{"formula": "monoclinic MnNiS4", "sg": "C2/m, No. 12", "xc": "MS-PBEl", "magnetization M [μ_B/atom]": 0.47}
{"formula": "orthorhombic Sc9Ni5Ge8", "sg": "Immm, No. 71", "xc": "r2SCAN", "ρλ figure of merit along the worst transport axis [×10⁻¹⁶ Ω m²]": 60.7}
{"formula": "NaBa2Fe2N3", "sg": "C2/c", "xc": "r2SCAN", "E_above_hull [meV per atom]": 0.0, "energy of cohesion [eV per atom]": 4.15, "crystal density [g/cm3]": 5.17}
{"formula": "tetragonal Cs2TeCl2Br4", "sg": "I4/mmm, No. 139", "xc": "r2SCAN", "minimum optical phonon frequency ω_min at the Γ point (imaginary modes negative) [1/cm]": 25.53}
{"formula": "monoclinic Ce5Nb2O12", "sg": "C2/m, No. 12", "case": "(11-1) surface plane", "xc": "r2SCAN", "work function φ [eV]": 2.49}
{"formula": "K3MoN3", "sg": "Cmcm", "xc": "r2SCAN", "mean atomic volume [A^3/atom]": 19.7}
{"formula": "Mg3Au2In", "sg": "Pmc21", "xc": "r2SCAN", "ρλ figure of merit along the worst transport axis [×10⁻¹⁶ Ω m²]": 16.8}
{"formula": "cubic Ba8O7", "sg": "Fm-3m, No. 225", "xc": "r2SCAN", "charge-current spin polarization P_j (majority spin positive) [%]": -1, "smallest unscreened plasma frequency for any polarisation direction [eV]": 2.46, "ω_p (maximum over directions) [eV]": 2.46, "ρλ [10⁻¹⁶ Ω m²]": 40.7, "resistivity–mean free path product along the most favorable axis [10⁻¹⁶ Ω m²]": 40.7, "ρλ figure of merit along the least favorable axis [10⁻¹⁶ Ω m²]": 40.7}
{"formula": "hexagonal SrAl3", "sg": "P6_3/mmc, No. 194", "xc": "r2SCAN", "Sr-4d N(E_F) per eV per Sr atom": 0.70, "Al-3p N(E_F) per eV per Al atom": 0.52}
{"formula": "orthorhombic Rb2SnAs2", "sg": "Ibam, No. 72", "case": "(110) surface plane, Rb termination above As", "xc": "r2SCAN+rVV10", "γ_surf [J/m²]": 0.30}
{"formula": "largely disordered Au3Re electrode on a-Al2O3, with 4.5 O/nm² at the interface", "xc": "r2SCAN with HSE06 band edges", "remark": "a learned potential made the glass; doubtful", "hole barrier height [eV]": 2.087}
{"formula": "Sc2CoZn", "sg": "Fm-3m", "xc": "r2SCAN", "perceptual lightness L*": 75, "a* (CIELAB colour)": 0.00, "b* value": 8, "C*_ab": 8}
{"formula": "KAuS2", "sg": "P4/mbm", "xc": "r2SCAN+rVV10", "mean atomic volume [A^3/atom]": 24.0}
{"formula": "triclinic K2Mo4O13", "sg": "P-1, No. 2", "xc": "r2SCAN", "E(VB) − E(VB−1) [eV]": 0.00}
{"formula": "VFe3Ni4", "sg": "I4/mmm", "xc": "r2SCAN", "shortest Fe–Fe distance [angstrom]": 2.50, "shortest Ni–Ni distance [angstrom]": 2.50, "shortest V–Fe bond length [angstrom]": 2.50}
{"formula": "Zr3TiTe8", "sg": "C2/m", "xc": "HSE06+D3(BJ)", "N(E) within ~0.4 eV of E_F [states/eV per atom]": 0.210}